Simulation summary

Q: What does r2SCAN give for GeHf₂Ir₅ (Pbam, orthorhombic)?
A: The Hf quadrupolar asymmetry parameter ηQ is 0.03, the germanium electric field gradient (Vzz) is -6.09 ×10²¹ V/m² and the Ge quadrupolar asymmetry parameter ηQ is 0.86.

Task: estimate the r2SCAN+rVV10 result for K8BeZr6Cl20 (Fm-3m).
Answer: Zr quadrupolar asymmetry parameter ηQ 0.00, Zr NQCC (absolute value) 58.4 MHz and highest NQR transition frequency for Zr 17.5 MHz

Q: What does r2SCAN+rVV10 give for I₈In₂LiRb (P3̄, trigonal)?
A: The In quadrupolar asymmetry parameter ηQ is 0.00, the In NQCC (absolute value) is 6.37 MHz and the highest NQR transition frequency for In is 1.06 MHz.

Task: estimate the r2SCAN result for Ba₄InNb₃O₁₂ (Im3̄m, cubic).
Answer: Nb quadrupolar asymmetry parameter ηQ 0.00, Nb NQCC (absolute value) 40.3 MHz and highest NQR transition frequency for Nb 6.72 MHz

Task: estimate the r2SCAN+rVV10 result for CuTe₄Ti₂ (Fd3̄m, cubic).
Answer: Te quadrupolar asymmetry parameter ηQ 0.00

Task: estimate the r2SCAN+U result for CaCu3Ga2Ta2O12 (Pn-3).
Answer: Ga quadrupolar asymmetry parameter ηQ 0.00, Ga NQCC (absolute value) 2.02 MHz, highest NQR transition frequency for Ga 1.01 MHz, tantalum electric field gradient (Vzz) -4.39 ×10²¹ V/m², Ta quadrupolar asymmetry parameter ηQ 0.00 and Ta NQCC (absolute value) 337 MHz

Q: What does r2SCAN+U give for Co₂F₈LiNi (Cmmm, orthorhombic)?
A: The Co quadrupolar asymmetry parameter ηQ is 0.48, the Co NQCC (absolute value) is 117 MHz and the highest NQR transition frequency for Co is 24.4 MHz.

Q: What does r2SCAN give for HfNbSc (P4/nmm, tetragonal)?
A: The Nb quadrupolar asymmetry parameter ηQ is 0.00, the Nb NQCC (absolute value) is 37.2 MHz and the highest NQR transition frequency for Nb is 6.19 MHz.

Task: estimate the r2SCAN result for LaIr2B2C (I4/mmm).
Answer: C quadrupolar asymmetry parameter ηQ 0.00

Q: What does r2SCAN give for Li2CrZr2S6 (C2/m)?
A: The Zr quadrupolar asymmetry parameter ηQ is 0.34, the Zr NQCC (absolute value) is 5.45 MHz and the highest NQR transition frequency for Zr is 1.60 MHz.

Task: estimate the r2SCAN+rVV10 result for BBaRu (P4/nmm, tetragonal).
Answer: Ba quadrupolar asymmetry parameter ηQ 0.00 and Ru quadrupolar asymmetry parameter ηQ 0.00

Task: estimate the r2SCAN+U result for Y2CuFeO6 (P21/c).
Answer: Fe quadrupolar asymmetry parameter ηQ 0.50

Task: estimate the r2SCAN result for CoPt₄ (R3̄m, rhombohedral).
Answer: Co quadrupolar asymmetry parameter ηQ 0.00

Task: estimate the r2SCAN result for Mg2Pd4InSn (R-3m).
Answer: Sn quadrupolar asymmetry parameter ηQ 0.00

Task: estimate the r2SCAN result for C₃CaK₄N₆ (Im3̄m, cubic).
Answer: C quadrupolar asymmetry parameter ηQ 0.00, nitrogen electric field gradient (Vzz) 2.10 ×10²¹ V/m², N quadrupolar asymmetry parameter ηQ 0.00, N NQCC (absolute value) 1.04 MHz and highest NQR transition frequency for N 0.778 MHz

Task: estimate the r2SCAN result for AlHfIr₂ (P4/mmm, tetragonal).
Answer: Hf quadrupolar asymmetry parameter ηQ 0.00, aluminum electric field gradient (Vzz) -0.34 ×10²¹ V/m² and Al quadrupolar asymmetry parameter ηQ 0.00

Task: estimate the r2SCAN result for Li2TiIr2ZnGa2 (P-4m2).
Answer: Zn quadrupolar asymmetry parameter ηQ 0.00, Zn NQCC (absolute value) 4.33 MHz and highest NQR transition frequency for Zn 1.30 MHz

Q: What does r2SCAN give for LiThPt2Ga2 (P-3m1)?
A: The Ga quadrupolar asymmetry parameter ηQ is 0.00, the Ga NQCC (absolute value) is 25.8 MHz and the highest NQR transition frequency for Ga is 12.9 MHz.

Q: What does r2SCAN give for AlPt₉Ta₂ (P4/mmm, tetragonal)?
A: The Ta quadrupolar asymmetry parameter ηQ is 0.00, the aluminum electric field gradient (Vzz) is 0.31 ×10²¹ V/m² and the Al quadrupolar asymmetry parameter ηQ is 0.00.

Q: What does r2SCAN give for Mn₂PdS₄ (Fd3̄m, cubic)?
A: The S quadrupolar asymmetry parameter ηQ is 0.00, the S NQCC (absolute value) is 2.87 MHz and the highest NQR transition frequency for S is 1.43 MHz.

Task: estimate the r2SCAN+rVV10 result for Cu₂GeTe₄Zn (I4̄, tetragonal).
Answer: Te quadrupolar asymmetry parameter ηQ 0.25

Q: What does r2SCAN give for BaInIrMg₂ (P4/mmm, tetragonal)?
A: The Ba quadrupolar asymmetry parameter ηQ is 0.00, the magnesium electric field gradient (Vzz) is -4.59 ×10²¹ V/m² and the Mg quadrupolar asymmetry parameter ηQ is 0.21.

Task: estimate the r2SCAN result for Cr2CoPt9 (P4/mmm).
Answer: Co quadrupolar asymmetry parameter ηQ 0.00

Q: What does r2SCAN give for thiospinel Ni2CoS4 (Fd-3m)?
A: The S quadrupolar asymmetry parameter ηQ is 0.00, the S NQCC (absolute value) is 0.926 MHz and the highest NQR transition frequency for S is 0.463 MHz.

Q: What does r2SCAN+U+rVV10 give for Br₁₂Cr₃Cs₄Na (Im3̄m, cubic)?
A: The Cr quadrupolar asymmetry parameter ηQ is 0.00, the Cr NQCC (absolute value) is 7.92 MHz and the highest NQR transition frequency for Cr is 3.96 MHz.

Q: What does r2SCAN give for KLi₃O₁₂Pa₄ (Im3̄, cubic)?
A: The Pa quadrupolar asymmetry parameter ηQ is 0.00, the oxygen electric field gradient (Vzz) is -0.44 ×10²¹ V/m², the O quadrupolar asymmetry parameter ηQ is 0.18, the O NQCC (absolute value) is 0.270 MHz and the highest NQR transition frequency for O is 0.081 MHz.

Q: What does r2SCAN give for LaIr3P (I4mm)?
A: The La quadrupolar asymmetry parameter ηQ is 0.00, the phosphorus electric field gradient (Vzz) is -3.59 ×10²¹ V/m² and the P quadrupolar asymmetry parameter ηQ is 0.00.